Computed values

compound  symmetry  theory  remark  result
BiSc₂TaO₈  Cmmm  r2SCAN  -  zz component of the Bi electric-field-gradient tensor in its principal axis system -34.9 ×10²¹ V/m²; (Vxx − Vyy)/Vzz at the Bi site 0.61; modulus of the bismuth nuclear quadrupole coupling e²Qq/h 357 MHz; highest ν_NQR(Bi) 57.6 MHz; zz component of the Sc electric-field-gradient tensor in its principal axis system -2.39 ×10²¹ V/m²; (Vxx − Vyy)/Vzz at the Sc site 0.04
ilmenite NaSbO₃  -  r2SCAN  -  Fröhlich coupling constant α for electrons 1.78; binding energy of the electron polaron 119 meV; m*_pol (electron) 0.57 m0; hole Fröhlich coupling constant 7.62; effective LO phonon energy ħω_LO 66 meV
Li₂Mg(SeO₃)₂  P3̄  r2SCAN+rVV10  -  E_exf 14.5 meV/Å²; energy cost per atom of exfoliating a layer 29 meV per atom; interlayer binding energy for an energetically more favourable stacking 15.2 meV/Å²; monolayer ionization potential 5.92 eV
CoRu₆In  P4/mmm  r2SCAN  -  calculated density 11.54 g/cm3; energy above the convex hull of competing phases 274 meV per atom; cohesive energy (E_coh) 5.38 eV per atom; D(EF) 1.14 per eV per atom
BaSrGe  Pnma  HSE06 + spin-orbit coupling  -  relaxation-time-normalized electrical conductivity of the undoped crystal parallel to the a axis at 300 K 0.00050 ×10¹⁸ per Ω m s; relaxation-time-normalized electrical conductivity of the undoped crystal parallel to the a axis at 600 K 0.045 ×10¹⁸ per Ω m s; relaxation-time-normalized electrical conductivity of the undoped crystal parallel to the a axis at 900 K 0.27 ×10¹⁸ per Ω m s; σb/τ (undoped, 300 K) 0.0028 ×10¹⁸ per Ω m s; σb/τ (undoped, 600 K) 0.22 ×10¹⁸ per Ω m s; σb/τ (undoped, 900 K) 1.1 ×10¹⁸ per Ω m s
NH₄TiOF₃  Pma2  r2SCAN  signs depend on the cell's orientation  d31 coefficient for second-harmonic generation -3.28 pm/V; d33 coefficient for second-harmonic generation 1.03 pm/V; d32 coefficient for second-harmonic generation 0.30 pm/V
KLi₂AgI₄  I4̄2m  r2SCAN+rVV10  -  energy offset between the first and second valence bands 0.11 eV
Li₂FeBr₄  Cmmm  r2SCAN+U  -  rms displacement of Li along the a axis at 298 K 0.200 Å; b-axis RMS displacement of Li at 298 K 0.184 Å; rms vibrational amplitude of lithium in the c direction at 298 K 0.192 Å; rms displacement of Fe along the a axis at 298 K 0.135 Å; b-axis RMS displacement of Fe at 298 K 0.126 Å; rms vibrational amplitude of iron in the c direction at 298 K 0.116 Å